Computed values

r²SCAN run on rhombohedral CdZn25OS25 (R3, rhombohedral) finished: magnetic moment = 0.00 μB/formula unit
r2SCAN+U+rVV10 run on VCl3 (Fddd) finished: magnetic moment = 2.0 μB per formula unit
LAK run on tetragonal CsZn4P3 (P4/mmm, tetragonal) finished: net moment = 0.00 μB/formula unit
r²SCAN run on CaNb4O11 (P6322) finished: total magnetic moment = 0.00 μB per formula unit